Simulation summary

| formula | symmetry | functional | result |
|---|---|---|---|
| ScRuRhGa | F-43m | TPSS | volume of the conventional unit cell (16 atoms) 237.5 Å³ |
| Cs2Rb7I9 | Amm2 | r²SCAN | volume of the conventional unit cell (36 atoms) 2089 Å³ |
| HfZr2GeO8 | P-4m2 | PET-OMat-S (machine-learned potential) | volume of the conventional unit cell 135.4 Å³; number of formula units Z 1 |
| YSc2In2N5 | Immm | GGA-PBEsol | volume of the conventional unit cell 248.2 Å³; number of atoms in the cell 20 |
| TaPtTe4 | P2/m | PBE+D3(BJ) | volume of the conventional unit cell (6 atoms) 156.0 Å³; volume per atom 26.00 Å³ |
| klockmannite CuSe | - | GGA-PBEsol | volume of the conventional unit cell 233.4 Å³; number of formula units Z 6 |
| CaTiO3 | R3m | GGA-PBE | volume of the conventional unit cell (hexagonal axes) 179.3 Å³; number of formula units Z 3 |
| InAl3Sb4 | P1 | PET-OMat-S (machine-learned potential) | volume of the conventional unit cell (8 atoms) 253.4 Å³ |
| 2H-SiC | P63mc | GGA-PBE | volume of the conventional unit cell (Z = 2) 42.01 Å³ |
| LiMgAuSe2 | Pccm | GGA-PBEsol | volume of the conventional unit cell (Z = 2) 216.4 Å³ |
| Sn2O3 | P21/c | r²SCAN | volume of the conventional unit cell (Z = 4) 280.4 Å³ |
| Mg4In5Al | P4/m | r²SCAN | volume of the conventional unit cell 225.3 Å³; number of formula units Z 1 |